Computed values

Calculations on hexagonal Cr₂SbTe in P-6m2, hexagonal (-1.2% biaxial strain parallel to (0001)) with DFT-r2SCAN yield a calculated E_g of 0.00 eV.

With DFT (LDA), we obtain for chalcopyrite lithium indium telluride in I-42d, tetragonal a formation energy from the elements of -0.59 eV per atom.

With r2SCAN+rVV10, we obtain for K2Ag2F9 in C2/m (remark: the magnetic order is undecided) a largest local moment of 0.75 μ_B, a saturation magnetic polarisation J_s of 0.00 T and an energy change from FM to the most stable non-FM ordering of 0.0 meV per magnetic atom.

With DFT-r2SCAN, we obtain for monoclinic KBH₄S₄ in Cc, monoclinic a crystallographic density D_x of 1.53 g/cm³ and an E_coh of 3.33 eV per atom.